Computed values

Compound, Symmetry, Functional, Result
LiUO2(PO4)·4H2O, P4/n, r²SCAN+rVV10, distance between the nearest hydrogen and oxygen atoms 0.98 Å; distance between the nearest phosphorus and oxygen atoms 1.54 Å; distance between the nearest uranium and oxygen atoms 1.78 Å; distance between the nearest lithium and oxygen atoms 1.94 Å
SrBiRhO6, P-31c, r2SCAN, distance between the nearest rhodium and oxygen atoms 1.95 Å; distance between the nearest bismuth and oxygen atoms 2.13 Å; distance between the nearest strontium and oxygen atoms 2.53 Å